Computed values

We ran AM05 on rhombohedral Ga<sub>3</sub>AlN<sub>4</sub> (R3m) and found that its unit cell volume (hexagonal axes) is 267.0 Å³ and its number of formula units Z is 3.
We ran DFT-LDA on monoclinic C<sub>4</sub>H<sub>3</sub>N<sub>3</sub> (Pc) and found that its unit cell volume is 193.7 Å³ and its number of atoms in the cell is 20.
When trigonal MgV<sub>2</sub>O<sub>6</sub> (P-31m) is calculated with r²SCAN+rVV10, the unit cell volume (9 atoms) is 90.17 Å³.
We ran r²SCAN on brownmillerite Sr<sub>2</sub>In<sub>2</sub>O<sub>5</sub> and found that its unit cell volume (Z = 4) is 564.8 Å³.
When tetragonal In<sub>2</sub>AlGaSe<sub>4</sub> (I-42m) is calculated with HISS, the unit cell volume is 405.2 Å³ and the number of formula units Z is 2.
We ran r²SCAN on otavite (CdCO<sub>3</sub>) and found that its unit cell volume (hexagonal axes) is 347.4 Å³ and its number of atoms in the cell is 30.
When tetragonal YZnCuSi<sub>2</sub> (I-4m2) is calculated with HSE, the unit cell volume is 164.9 Å³ and the number of atoms in the cell is 10.
When lithium niobate-type ZnGeO<sub>3</sub> is calculated with GGA-PBEsol, the unit cell volume (hexagonal axes) is 286.6 Å³ and the number of atoms in the cell is 30.